First-principles data

We ran r²SCAN+rVV10 on Ag2 Mn1 Sn1 Te4 in I-42m, no. 121 and found that its gain of a spin spiral over the lowest collinear order is 0.2 meV per magnetic atom.